First-principles data

Ta3MoSi2 (space group Cmmm) was studied in PBEsol, where its lowest ω_opt(Γ) (< 0 if imaginary) equals 77.88 cm⁻¹. CaNiAgSi2 (space group I-4m2) was studied in PET-OMat-S (machine-learned potential), where its lowest ω_opt(Γ) (< 0 if imaginary) equals 115.0 cm⁻¹. Within r2SCAN, VCo3S4 (space group P-43m) (on the lattice of VCo3Se4) is found to have a lowest ω_opt(Γ) (< 0 if imaginary) of 119.5 cm⁻¹. Pb3SnS4 (space group C2/m) (+0.75% biaxial strain in the (001) plane) was studied in r2SCAN, where its lowest ω_opt(Γ) (< 0 if imaginary) equals -61.26 cm⁻¹. La2GaGe (space group Fm-3m) was studied in HISS+SOC, where its lowest ω_opt(Γ) (< 0 if imaginary) equals 111.3 cm⁻¹. Within rVV10, In2BiSbS2 (space group Cm) (-1% uniaxial strain along [010]) is found to have a lowest ω_opt(Γ) (< 0 if imaginary) of 40.15 cm⁻¹. SiH3Br (space group Cmc21) (at 4 GPa) was studied in MACE-MPA-0+D3(BJ) (machine-learned potential), where its lowest ω_opt(Γ) (< 0 if imaginary) equals 76.42 cm⁻¹. CsNaHgSe2 (space group I-4m2) was studied in PBEsol, where its lowest ω_opt(Γ) (< 0 if imaginary) equals 42.95 cm⁻¹. Within r2SCAN, Li2GaBO4 (space group I-4) is found to have a lowest ω_opt(Γ) (< 0 if imaginary) of 262.1 cm⁻¹, a direction-averaged optical dielectric constant of 2.981, a direction-averaged n(0) of 1.726 and a birefringence Δn (ne − no) of 0.043. hexagonal ZrO (+0.8% uniaxial strain along [1-100]) was studied in HSE06, where its lowest ω_opt(Γ) (< 0 if imaginary) equals 195.0 cm⁻¹. Within SevenNet-0 (machine-learned potential), Ni4Zn3Al (space group I4/mmm) (at 5 GPa) is found to have a lowest ω_opt(Γ) (< 0 if imaginary) of 120.2 cm⁻¹. WVSe2Te2 (space group P3m1) was studied in r2SCAN+rVV10, where its lowest ω_opt(Γ) (< 0 if imaginary) equals 22.01 cm⁻¹. Cs5AgCl4 (space group I4/mmm) (-1.6% uniaxial strain along [001]) was studied in PBEsol, where its lowest ω_opt(Γ) (< 0 if imaginary) equals 14.40 cm⁻¹. Within PBEsol, Cu4AlSn (space group F-43m) is found to have a lowest ω_opt(Γ) (< 0 if imaginary) of 14.40 cm⁻¹. BaSi2 (space group P6/mmm) was studied in r2SCAN, where its lowest ω_opt(Γ) (< 0 if imaginary) equals -90.74 cm⁻¹. Within rVV10, Ga2AlTe3 (space group C2/m) (+2.4% uniaxial strain along [010]) is found to have a lowest ω_opt(Γ) (< 0 if imaginary) of 39.80 cm⁻¹.